Calculations on FePd3 in I4/mmm, no. 139 with r²SCAN+SOC yield an orbital moments (spins along c, Fe) of 0.050 μB.
Calculations on MoFeIr6 in P4/mmm, no. 123 with r²SCAN+SOC yield an orbital moments (spins along a, Fe) of 0.079 μB and an orbital moments (spins along c, Mo) of -0.010 μB.
With r²SCAN+SOC, we obtain for Ni2Rh3 in C2/m, no. 12 an orbital moments (spins along b, Ni) of 0.057 μB.